DFT results

Formula	Space group	System	Theory	Remark	Result
Ba2InGaO5	Imma	Co on Ga's site, in the growth that favours it most	r²SCAN with HSE06 band edges	-	defect formation energy at the valence band maximum (q = +1) -0.72 eV; defect formation energy at the valence band maximum (q = -1) 2.24 eV
Cd$_{2}$MgSe$_{2}$S	Cmc2$_{1}$	point defect Cr$_\text{Mg}$, in the growth that favours it most	r²SCAN+rVV10 with HSE06 band edges	-	defect formation energy at the valence band maximum (q = +2) -0.74 eV; defect formation energy at the valence band maximum (q = +1) -0.45 eV; defect formation energy at the valence band maximum (q = 0) 0.75 eV; defect formation energy at the valence band maximum (q = -1) 3.16 eV
Ba$_{5}$Si$_{2}$N$_{6}$	P2$_{1}$2$_{1}$2$_{1}$	point defect V$_\text{Ba}$, site 4a at 0.17 0.74 0.23, in equilibrium with the phases into which the crystal would decompose	r²SCAN with HSE06 band edges	-	defect formation energy at the valence band maximum (q = -1) 3.73 eV; defect formation energy at the valence band maximum (q = -2) 4.67 eV
Ca2Al2O5	Ima2	Li on Ca's site, in the growth that favours it most	r²SCAN with HSE06 band edges	further charges may be stable	defect formation energy at the valence band maximum (q = +1) 2.17 eV; defect formation energy at the valence band maximum (q = 0) 1.67 eV; defect formation energy at the valence band maximum (q = -1) 2.76 eV
As$_{2}$SO$_{6}$	P2$_{1}$2$_{1}$2	point defect Cu$_\text{i}$, in the growth that favours it most	r²SCAN+rVV10 with HSE06 band edges	-	defect formation energy at the valence band maximum (q = +3) -1.54 eV; defect formation energy at the valence band maximum (q = +2) -2.14 eV; defect formation energy at the valence band maximum (q = +1) -0.84 eV; defect formation energy at the valence band maximum (q = 0) 2.37 eV; defect formation energy at the valence band maximum (q = -1) 5.85 eV
neodymium iodate	P2$_{1}$/c	point defect O$_\text{i}$, in equilibrium with the phases into which the crystal would decompose	r²SCAN with HSE06 band edges	-	defect formation energy at the valence band maximum (q = +2) -1.12 eV; defect formation energy at the valence band maximum (q = +1) 0.17 eV; defect formation energy at the valence band maximum (q = 0) 1.60 eV; defect formation energy at the valence band maximum (q = -1) 4.30 eV; defect formation energy at the valence band maximum (q = -2) 6.41 eV
AlInCu$_{2}$Se$_{4}$	I-42m	point defect N$_\text{Se}$, in the growth that favours it most	r²SCAN with HSE06 band edges	-	defect formation energy at the valence band maximum (q = 0) 3.12 eV; defect formation energy at the valence band maximum (q = -1) 3.19 eV
RbIO4	I41/a	F on O's site, in equilibrium with the phases into which the crystal would decompose	r²SCAN with HSE06 band edges	-	defect formation energy at the valence band maximum (q = +1) -1.55 eV; defect formation energy at the valence band maximum (q = 0) 0.98 eV; defect formation energy at the valence band maximum (q = -1) 3.59 eV